First-principles data

compound & symmetry & method & result \\
\hline
Ge5SSeTe3 & Cm, no. 8 & PET-OMAD-S (machine-learned potential) & unit cell volume 482.5 Å³; number of formula units Z 2; volume per atom 24.12 Å³ \\
HfNi4 & I4/m & SevenNet-l3i5 (machine-learned potential) & unit cell volume 125.7 Å³; number of formula units Z 2 \\